Computed values

crystal, symmetry, method, remark, result
Fe4Co, I4/m, PBE, -, net magnetic moment 11.71 μB per formula unit
Heusler NbCo2Al, Fm-3m, LDA, -, total spin moment 1.73 μB/formula unit
Co2HfSnO6, I4_122, r2SCAN+U+rVV10, -, total magnetic moment 3.0 μB per formula unit
SrMn2O3, Immm, r2SCAN+U, -, magnetic moment 0.00 μB per formula unit
NaRuO3, P2_1/m, TASK, another spin order may be lower, net magnetisation per formula unit 1.0 μ_B
Nd3Mg2Sb3, P6_3/mcm, r2SCAN+rVV10, 4f moments left out, net magnetisation per formula unit 0.00 μ_B
RuNiAl, P3m1, vdW-DF-cx, -, magnetic moment 0.00 μB per formula unit
TlMo3S3, P63/m, r2SCAN, -, magnetic moment 0.00 μB per formula unit
α-PtO2, P-3m1, r2SCAN+rVV10, -, magnetic moment 0.00 μB per formula unit
Zr4TaNbN6, R3m, r2SCAN, -, net moment per formula unit 0.00 μB
Ca3CoRhO6, R-3c, r2SCAN, the magnetic order is undecided, total magnetic moment 4.00 μB/formula unit
Hf(CN2)2, P2/m, r2SCAN+D4, -, magnetic moment 0.00 μB per formula unit
Mg4Al3Ge4, C2/m, r2SCAN, -, net magnetic moment 0.00 μB/formula unit
LiTl3F6, Fm-3m, HSE06, -, net magnetic moment 0.00 μB/formula unit
PbTiO3, P63mc, r2SCAN, -, magnetic moment per formula unit 0.00 μB
CsFeTe2, C2/c, PBEsol, -, magnetic moment 0.00 μB per formula unit